When AlPO4 (berlinite, P3121) is measured, the density is 2.64 g/cm³. r2SCAN+rVV10 gives AlPO4 [P-3] a density of 1.38 g/cm³, an energy above competing phases of 66 meV/atom and a cohesive energy of 5.94 eV/atom.
PBE gives C15b AuBe5 a density of 7.03 g/cm³, an energy above competing phases of -5 meV/atom, a cohesive energy of 3.71 eV/atom and a states at Fermi level of 0.16 per eV per atom.
PBE gives LuFe2Si2 [I4/mmm] a density of 7.86 g/cm³, an energy above competing phases of -55 meV/atom, a cohesive energy of 5.28 eV/atom and a states at Fermi level of 0.89 per eV per atom.
r2SCAN+rVV10 predicts that ScTa4C3F [P-3m1] has a density of 11.85 g/cm³, an energy above competing phases of -15 meV/atom, a cohesive energy of 8.15 eV/atom and a states at Fermi level of 0.19 per eV per atom.
PBEsol gives NiRuCu2 [No. 139] a density of 10.11 g/cm³, a mean distance to the nearest neighbour of 2.540 Å, a lattice constant a of 3.592 Å, a lattice constant c of 7.304 Å and a mean distance from the Ru site to its 12 nearest neighbours of 2.554 Å.
r²SCAN predicts that La4Ge3 [No. 220] has a density of 6.20 g/cm³, a cohesive energy of 4.88 eV/atom and a states at Fermi level of 0.02 per eV per atom.
r2SCAN+rVV10 gives Lu2AgCuTe4 [Cm] a density of 7.67 g/cm³, an energy above competing phases of 38 meV/atom and a cohesive energy of 4.27 eV/atom.
r²SCAN gives Y2Co2ZnSi3 [Amm2] a density of 5.71 g/cm³, a cohesive energy of 4.87 eV/atom and a states at Fermi level of 0.45 per eV per atom.